DFT results

Lu5Y3O12 (I212121), at 600 K / DFT-r2SCAN / heat-carrier mean free path (median) 63 nm / median heat-carrier speed 2.8 km/s / median lifetime of heat-carrying phonons 19 ps
AgCu2F6 (C2/m), at 300 K / DFT-r2SCAN / heat-carrier mean free path (median) 7.7 nm / median heat-carrier speed 2.0 km/s / median lifetime of heat-carrying phonons 3.5 ps